AlCuPdLa (space group R3m, No. 160) by r2SCAN => hyperbolic bandwidth 0.00 eV, mean interband ε″ (800–2500 nm) 29
SnAlRu2 (space group P4/mmm, No. 123) by r2SCAN => hyperbolic bandwidth 0.00 eV, mean interband ε″ (800–2500 nm) 3.7
SnZnLa2 (space group P4/mmm, No. 123) by r2SCAN => hyperbolic bandwidth 0.00 eV, mean interband ε″ (800–2500 nm) 36
Zn5Sr (space group P6/mmm, No. 191) by r2SCAN => hyperbolic bandwidth 0.00 eV, mean interband ε″ (800–2500 nm) 25